formula & symmetry & case & method & remark & result \\
\hline
GaCu2SmSr2O7 & Ima2 & - & r2SCAN meta-GGA & - & modulus of rigidity (G) 63.3 GPa; elastic modulus (E) 163 GPa; Poisson's ratio σ 0.29; mass density 6.17 g cm⁻³; bulk modulus (K) 125 GPa; universal elastic anisotropy index 0.15 \\
orthorhombic V$_2$O$_3$F & Imma, no. 74 & - & r2SCAN+U & - & valence band edge splitting ΔE$_v$ between spin channels 1.92 eV; E$_{CBM}$(opposite spin) − E$_{CBM}$ 1.23 eV \\
tetragonal MoIr$_2$Co(100) & I4/mmm, no. 139 & t$_{film}$ = 3.8 Å & vdW-DF-cx & - & calculated band gap 0.00 eV \\
trigonal AuAgCo$_2$In$_2$ & P3m1, no. 156 & - & GGA-PBEsol & - & ΔH$_f$ 0.14 eV per atom \\
Zr3S3Se2Te & Cm & -4.5% biaxial strain in the (001) plane & rev-vdW-DF2 & - & volume per atom 23.3 Å³/atom \\
monoclinic Li$_2$Cu$_2$In$_8$AsP$_3$S$_8$ & Pm, no. 6 & - & r2SCAN meta-GGA & - & volume per atom 23.4 Å³/atom \\
tetragonal YSnOS$_2$ & P4/nmm, no. 129 & - & r2SCAN+rVV10 & - & density of states at the Fermi energy including spin-orbit interaction 0.13 per eV per atom \\
trigonal CsSnSbI$_6$ & P312, no. 149 & - & r2SCAN+rVV10 & - & average Bader charge of Cs 0.83 e; average Bader charge of Sn 1.00 e; average Bader charge of Sb 1.09 e; average Bader charge of I -0.49 e \\
hexagonal BaTiSi$_3$O$_9$ & P$\bar{6}$c2, no. 188 & - & r2SCAN meta-GGA & signs depend on the cell's orientation & electronic contribution to the electro-optic coefficient r22 -0.42 pm/V \\
orthorhombic CsRb$_2$MgBr$_5$ & Immm, no. 71 & (100) plane strained biaxially by +1.5%, remaining dimensions unchanged & DD-r2SCANH+SOC & - & calculated band gap 6.76 eV \\
monoclinic Zr$_2$TiN$_2$ & C2/m, no. 12 & - & r2SCAN meta-GGA & - & real part of the dielectric function at 633 nm -0.09; ε$_2$ at 633 nm 18 \\
monoclinic Y$_2$Ag$_2$SeS$_3$ & Cm, no. 8 & - & r2SCAN meta-GGA & - & wavenumber of the most intense Raman band 73 1/cm; area percentage of the strongest Raman peak 12; absolute Raman efficiency of the dominant peak 190 ×10⁻⁹ per cm per sr; Raman efficiency summed over all modes 1600 ×10⁻⁹ per cm per sr; orientationally averaged clamped-ion permittivity 7.17 \\
tetragonal CaY$_2$Ag$_3$ & P4/mmm, no. 123 & - & r2SCAN meta-GGA & - & hyperbolic bandwidth 0.00 eV; absorptive part ε$_2$ of the interband dielectric function averaged from 800 to 2500 nm 25 \\
tetragonal YFeC & P4$_2$/mmc, no. 131 & - & r2SCAN meta-GGA & - & net spin moment 0.00 μB/atom \\
Ca2Ni3RhSn4 & P-4m2 & - & r2SCAN meta-GGA & - & plasma energy ħω_p 4.35 eV; RMS Fermi velocity 5.54 ×10⁵ m/s; ρ$_0$ × λ 15.1 ×10⁻¹⁶ Ω m²; min. plasma freq. 3.32 eV; maximum plasma frequency 4.78 eV; electrical resistivity times electron mean free path (ρ·λ) for transport along the best axis 11.9 ×10⁻¹⁶ Ω m² \\
tetragonal Ba$_2$CuWO$_6$ & I4/mmm, no. 139 & - & r2SCAN meta-GGA & - & E$_{hull}$ 12 meV/atom; cohesive energy (E$_{coh}$) 5.80 eV per atom; mass density 7.61 g cm⁻³; spin-orbit-corrected formation energy per atom -2.498 eV per atom \\